First-principles data

Compound & Space group & Case & Method & Remark & Result \\
\hline
trigonal SrSiSO$_{6}$ & P312 & - & r2SCAN meta-GGA & - & static dielectric constant 9.2 \\
triclinic AlCuBr$_{3}$Cl & P1 & - & r2SCAN+rVV10 & - & formation enthalpy -1.08 eV atom⁻¹ \\
monoclinic silver fluorophosphate & C2/c & holes & r2SCAN with spin–orbit coupling & The undoped crystal's own electrons and holes change the coefficient by 10 μV/K or more up to 10¹⁸ per cm³ at 900 K, and the second set's often at heavier doping and lower temperature too. Those values hang on the gap, and on giving electrons and holes the same relaxation time. r2SCAN usually makes a gap too narrow. HSE06 gives these bands a gap of 2.65 eV; The holes are so heavy that they may hop rather than move in bands, which the calculation assumes & maximum PF/τ at 300 K 8.5 ×10¹⁰ W/(m K² s); maximum PF/τ at 600 K 6.8 ×10¹⁰ W/(m K² s); maximum PF/τ at 900 K 5.6 ×10¹⁰ W/(m K² s) \\
hexagonal intermetallic YCuIn & P-62m & - & r2SCAN meta-GGA & - & mean Bader atomic volume of yttrium 16.4 Å3; mean Bader atomic volume of copper 21.0 Å3; mean Bader atomic volume of indium 25.3 Å3 \\
Y2ScAu3 & P4/mmm & - & r2SCAN meta-GGA & - & yttrium 4d occupation number per atom 2.2; occupied Y 4d band center relative to the Fermi level -2.65 eV; scandium 3d occupation number per atom 1.8; occupied Sc 3d band center relative to the Fermi level -2.40 eV; gold 5d occupation number per atom 9.6; occupied Au 5d band center relative to the Fermi level -5.11 eV \\
triclinic W$_{2}$Ta$_{3}$Li$_{8}$Sb$_{5}$O$_{30}$ & P1 & - & r2SCAN meta-GGA & - & density 6.64 g cm⁻³; energy relative to competing phases 31 meV/atom; E$_{coh}$ 5.38 eV atom⁻¹ \\
rhombohedral CaSrNF & R3m & $\mathrm{Co_{Ca}}$ & r2SCAN with HSE06 band edges & - & unpaired electron count at charge +3 2; unpaired electron count at charge +2 3; unpaired electron count at charge +1 4; unpaired electron count at charge 0 3; unpaired electron count at charge -1 2 \\
La3CuO2S3 & Pnma & - & r2SCAN meta-GGA & - & F$_{vib}$(50 K) 38 meV/atom; F$_{vib}$(100 K) 35 meV/atom; F$_{vib}$(200 K) 19 meV/atom; F$_{vib}$(298 K) -7 meV/atom; F$_{vib}$(600 K) -129 meV/atom; F$_{vib}$(1000 K) -350 meV/atom \\
cubic intermetallic HfMo$_{2}$(311) & Fd-3m & outermost layer half a plane of Mo, subsurface Hf & r2SCAN meta-GGA & - & directionally averaged tensile surface stress 2.8 N/m \\
gamma-lead tetragermanate & - & - & r2SCAN meta-GGA & - & C$_{11}$ 174 GPa; C$_{12}$ 75.1 GPa; C$_{13}$ 90.0 GPa; C$_{22}$ 183 GPa; C$_{23}$ 82.3 GPa; C$_{33}$ 236 GPa \\
KNa3SiCN4 & Cm & - & r2SCAN meta-GGA & - & calculated band gap 1.41 eV \\
Cs2AmCl4 & I4/mmm & - & r2SCAN+rVV10 & - & E_above_hull 39 meV/atom; E$_{coh}$ 3.76 eV atom⁻¹; density 4.07 g cm⁻³; ΔE$_{f}$ with SOC -2.378 eV atom⁻¹ \\
C4H7LiO2 & P21/c & - & r2SCAN+rVV10 & - & C$_{46}$ 2.2 GPa \\
monoclinic C$_{4}$H$_{8}$Br$_{2}$CuN$_{2}$O$_{4}$ & C2/c & - & r2SCAN+rVV10 shifted to the HSE06 gap & - & n (λ = 589 nm, E at 3° to c) 1.71; refractive index along the b axis at 589 nm 1.75; index of refraction at 589 nm approximately perpendicular to the bc-plane 2.32 \\
tetragonal Ni$_{9}$Si$_{4}$B$_{2}$ & I-42m & - & r2SCAN meta-GGA & - & mean Bader atomic volume of nickel 10.4 Å3; mean Bader atomic volume of silicon 11.0 Å3; mean Bader atomic volume of boron 7.0 Å3 \\
hafnium tantalum selenide Hf$_{2}$TaSe$_{6}$ & - & $\mathrm{Hf_{Ta}}^{×}$ in a sheet, 36-atom supercell, referenced to the pure elements & vdW-DF2 & doubtful: it includes the strain energy of another functional's geometry & E$_{form}$ -1.75 eV \\